DFT results

LaYO2(O2) (No. 8), (010) face | the study of adsorption in HSE06 (starting from r²SCAN's structures) | F adsorption energy (HSE06) -0.04 eV